First-principles data

triclinic CuAgCo₂ in P1
functional: DFT-PBEsol
remark: another spin order may be lower
net magnetic moment per formula unit: 3.22 μB

BaCaGe in P4/nmm
functional: r²SCAN+rVV10
net magnetic moment per formula unit: 0.00 μB

Ca3Fe2Hf2SiO12 in I41/acd
functional: r²SCAN+U
net magnetic moment per formula unit: 0.00 μB

cubic TaAu₃Te₄ in P-43m
functional: r²SCAN+rVV10
net magnetic moment per formula unit: 0.00 μB